DFT results

Crystal	Space group	Functional	Unit cell volume [Å³]	Number of atoms in the cell
ScInS2Te	Imm2	PET-OMAD-S (machine-learned potential)	614.8	20